{"formula": "monoclinic Ba2NiH4", "sg": "No. 15", "xc": "r2SCAN shifted to the HSE06 gap", "refractive index at 589 nm for light polarized nearly perpendicular to the ab plane": 2.96, "refractive index nb at 589 nm": 3.07, "real part of the refractive index at 589 nm with the electric field 5° off the a axis": 3.07}
{"formula": "tetragonal rubidium silver bismuth chloride", "sg": "No. 87", "xc": "r2SCAN+rVV10 shifted to the HSE06 gap", "refractive index perpendicular to the c axis at 589 nm": 2.01, "index of refraction along c at a wavelength of 589 nm": 2.03}
{"formula": "orthorhombic thallium lead iodide", "sg": "No. 63", "xc": "r2SCAN shifted to the HSE06 gap + SOC", "refractive index for 589 nm light polarised parallel to the a-axis": 3.14, "refractive index nb at 589 nm": 2.96, "index of refraction along c at a wavelength of 589 nm": 3.02}
{"formula": "tetragonal NaInSnSe4", "sg": "No. 82", "xc": "r2SCAN+rVV10 shifted to the HSE06 gap", "refractive index perpendicular to the c axis at 589 nm": 2.64, "index of refraction along c at a wavelength of 589 nm": 2.46}